Simulation summary

We ran r²SCAN on a (10-10)-oriented surface of hexagonal Mg2Rh (P-62m, No. 189) (6.5 Å thick film) and found that its average nearest-neighbor distance is 2.627 Å, its height difference between the highest and lowest nuclei in the film is 4.910 Å and its shortest interatomic distance is 2.607 Å.
When rhombohedral ordered Cd0.6Zn0.4Se0.4Te0.6 (R3m, No. 160) (shear strain of +6.75% between the [1-100] and [0001] directions) is calculated with r²SCAN, the average nearest-neighbor distance is 2.629 Å, the smallest first-neighbour distance of zinc is 2.455 Å and the distance from Zn to its farthest first-shell neighbor is 2.694 Å.